Within r²SCAN+rVV10, LiScZn4 in Pmmm is found to have a highest plasma frequency of any direction of 5.91 eV and a difference between the highest and the lowest plasma frequency of 2.69 eV.
KLa2GeCl2 in P-3m1 was studied in r²SCAN+rVV10, where its highest plasma frequency of any direction equals 3.35 eV and its ratio of the middle to the lowest plasma frequency equals 5.6.